{"formula": "VWS2Te2", "sg": "P3m1", "case": "fixed NbWS2Te2 cell", "xc": "PBEsol+DMFT", "electronic heat capacity coefficient γ [mJ/(mol K²)]": 26.796}
{"formula": "PtRh", "sg": "P-6m2", "xc": "PBEsol+DMFT", "electronic heat capacity coefficient γ [mJ/(mol K²)]": 11.960}